First-principles data

ZrYSb (P4/nmm, #129) was studied in r²SCAN+rVV10, where its volume equals 25.3 A^3/atom.